perovskite scandium chromite, for T = 600 K by r²SCAN+U => lattice thermal conductivity (a) 3.7 W/(m K), lattice thermal conductivity (b) 3.2 W/(m K), lattice thermal conductivity (c) 2.9 W/(m K)
amorphous Ge44Se44Te12 by r²SCAN+rVV10 (remark: a learned potential made the glass) => harmonic heat capacity (500 K) 0.299 J/(g K), harmonic heat capacity (600 K) 0.300 J/(g K)
HgNiTi2O6 (R-3) by r²SCAN+U (remark: the magnetic order is undecided) => largest atomic moment 1.70 μB, magnetisation 0.21 T, lead of parallel spins over the best other order 0.0 meV per magnetic atom
bcc Cr (100)/hexagonal Ru (10-10) by r²SCAN+rVV10 => work of separation 4.23 J/m², shortest distance across 2.14 Å, contact potential -0.986 eV
CuCoHfS4 (Imma) by r2SCAN => bulk over shear modulus 2.34, longitudinal sound speed 5.24 km/s, transverse sound speed 2.73 km/s, mean sound speed 3.06 km/s, Debye temperature 349 K, minimum lattice thermal conductivity 0.88 W/(m K)
La2RhCu3As4 (P-4m2) by r2SCAN => field gradient Vzz (La) 2.01 ×10²¹ V/m², field gradient's asymmetry (La) 0.23, quadrupole coupling size (La) 9.99 MHz, highest NQR line (La) 2.13 MHz, field gradient Vzz (Rh) 1.58 ×10²¹ V/m², field gradient's asymmetry (Rh) 0.00
BaNi5Sn2 (Immm) by r2SCAN => formation energy -0.02 eV/atom
NbNiGa (F-43m) by r2SCAN => rms displacement along one axis at 0 K (Nb) 0.032 Å, rms displacement along one axis at 0 K (Ni) 0.037 Å, rms displacement along one axis at 0 K (Ga) 0.038 Å
MgW2CoP4 (P3m1) by r²SCAN+rVV10 => net magnetic moment 0.00 μB/atom
CaYCuSe2S (Cmcm), p-type carriers by HSE06 + SOC => highest power factor over relaxation time (300 K) 5.0 ×10¹⁰ W/(m K² s), highest power factor over relaxation time (600 K) 18 ×10¹⁰ W/(m K² s), highest power factor over relaxation time (900 K) 35 ×10¹⁰ W/(m K² s)
ZnGa1.5Rh0.5O4 (Fd-3m), random alloy by HSE06 => calculated band gap with spin-orbit coupling 3.27 eV
silicon, defect pair of a substitutional B impurity and a substitutional Bi impurity (B_Si–Bi_Si) by r2SCAN => lowest energy found relative to the nearest pair (charge 0, 3.85 Å apart) 0.18 eV, lowest energy found relative to the nearest pair (charge 0, 4.52 Å apart) 0.31 eV, lowest energy found relative to the nearest pair (charge 0, 5.45 Å apart) 0.33 eV